DFT results

[r2SCAN meta-GGA] InAu6Zr2 (space group C2/m, monoclinic): shear modulus = 35.7 GPa, Young's modulus = 99.0 GPa, Poisson ratio = 0.39, density = 14.5 g/cm³, hydrostatic bulk modulus = 143 GPa, universal anisotropy index = 3.0